formula  space group  method  remark  result
Cu2Al3  P-3m1, No. 164  GGA-PBEsol  -  conventional cell volume (5 atoms) 72.66 Å³
Sc6Fe3Zn3BC2  C2/m, No. 12  SevenNet-l3i5 (machine-learned potential)  -  cell volume 470.4 Å³; number of formula units Z 2
Mo4InB2P  P-6m2, No. 187  BEEF-vdW  -  unit cell volume (Z = 1) 113.2 Å³
Cl  Cmce  PET-OMAD-S+D3(BJ) (machine-learned potential)  doubtful: it relaxed to a cell whose proportions differ from the given one's by over 8%  volume of the conventional unit cell 190.4 Å³; number of atoms in the cell 8